ScOCl (space group R-3m) | r2SCAN+rVV10 | unit cell volume (hexagonal axes, Z = 6): 292.3 Å³
Zn17Y2 (space group R-3m) | r²SCAN | unit cell volume (hexagonal axes, Z = 3): 880.6 Å³
CuY3 (space group P4/mmm) | MACE-MPA-0 (machine-learned potential) | unit cell volume (4 atoms): 107.6 Å³
face-centered cubic Ta | EAM (force field) | unit cell volume (4 atoms): 73.30 Å³ | volume per atom: 18.32 Å³
A15 GaNb3 | PET-OMat-S (machine-learned potential) | unit cell volume (8 atoms): 140.0 Å³
Ba2In2O5 (space group P4/mmm) | TM | unit cell volume: 148.0 Å³ | number of formula units Z: 1
Sr2ZnPAs (space group Cmc21) | r2SCAN+D3(BJ)-ATM | unit cell volume (Z = 4): 517.0 Å³
Ir2Ag3PtNi2Al8 (space group Amm2) | r²SCAN | unit cell volume (Z = 2): 450.2 Å³
Cd4MgSeTe4 (space group R3m) | GGA-PBEsol | unit cell volume (hexagonal axes, 30 atoms): 982.3 Å³
Ta3C2N (space group Ama2) | r²SCAN | unit cell volume (Z = 4): 286.5 Å³
HfTiCN (space group P3m1) | PET-MAD-S 1.6 (machine-learned potential) | unit cell volume (4 atoms): 43.86 Å³
HgAs2O6 (space group P-31m) | r2SCAN+rVV10 | unit cell volume (Z = 1): 102.2 Å³
cubic FeSrO3 | r²SCAN | unit cell volume: 56.07 Å³ | number of atoms in the cell: 5
rock salt GaN | SCAN | unit cell volume (8 atoms): 74.84 Å³
delafossite CuGaO2 (space group R-3m) | WC | unit cell volume (hexagonal axes, 12 atoms): 131.9 Å³
Co6PtNi (space group Pmm2) | MACE-MPA-0 (machine-learned potential) | unit cell volume (Z = 1): 93.12 Å³
IrRu3O8 (space group C2/m) | GGA-PBEsol | unit cell volume: 248.7 Å³ | number of formula units Z: 2
Si2C3 (space group I-4m2) | Tersoff (force field) | unit cell volume: 188.9 Å³ | number of formula units Z: 4
Ti4S7Te (space group R3m) | MACE-MPA-0 (machine-learned potential) | unit cell volume (hexagonal axes): 755.5 Å³ | number of formula units Z: 3
KCaI2Br (space group P1) | r2SCAN+rVV10 | unit cell volume (10 atoms): 408.9 Å³
CeCa2O4 (space group Pbam) | r²SCAN | unit cell volume: 202.6 Å³ | number of atoms in the cell: 14
MoInN2 (space group P6_3/mmc) | r²SCAN | unit cell volume: 103.0 Å³ | number of atoms in the cell: 8 | volume per atom: 12.87 Å³
Ga3Zn3Cd2 (space group R32) | HSE | unit cell volume (hexagonal axes, 24 atoms): 445.4 Å³
Al3Rh2NiZr3 (space group P-62m) | r²SCAN | unit cell volume: 150.3 Å³ | number of atoms in the cell: 9 | volume per atom: 16.70 Å³